We ran r²SCAN with HSE06 band edges on interstitial Mg in MgTi2O2(PO4)2 in P21/c (in the growth that favours it most) (remark: further charges may be stable) and found that its defect formation energy E^f for a mid-gap Fermi level is -0.83 eV.